Simulation summary

Li2HgSiO4 in #31 / r2SCAN+rVV10 / magnetic moment 0.00 μB/atom
La9Co2Bi9 in #139 / DFT-PBEsol / magnetic moment 0.12 μB/atom
Rh2PtSn4 in #12 / DFT-r2SCAN / magnetic moment 0.00 μB/atom
CoNi3Ag2 in #10, on the lattice of CoNi3Cu2 / AM05 / magnetic moment 0.48 μB/atom
Fe14IrZn in #65 / DFT-r2SCAN / magnetic moment 2.38 μB/atom
Y2Ir3Si in #166 / r2SCAN+rVV10 / magnetic moment 0.00 μB/atom
Ta2NiS6 in #12 / r2SCAN+rVV10 / magnetic moment 0.00 μB/atom
Nb6Sn5 in #194 / DFT-r2SCAN / magnetic moment 0.00 μB/atom
B3 MgTe / DFT-r2SCAN / magnetic moment 0.00 μB/atom
RbZnNpS3 in #63 / r2SCAN+rVV10 / magnetic moment 0.00 μB/atom
VNi5Al4 in #123 / DFT-r2SCAN / magnetic moment 0.00 μB/atom
Rb2KCuF6 in #87 / DFT-r2SCAN / magnetic moment 0.00 μB/atom
LaNiB in #12 / DFT-r2SCAN / magnetic moment 0.00 μB/atom
Ca2N2Se in #2 / DFT-r2SCAN / magnetic moment 0.00 μB/atom
CrFe3As3 in #12 / r2SCAN+rVV10 / magnetic moment 1.60 μB/atom
Fe3Pt in P2/m / PBEsol+SOC / magnetic moment 2.10 μB/atom [observed: Fe3Pt (Cu3Au type, Pm-3m): saturation moment per atom 2.24 μB (0 K, ordered state)]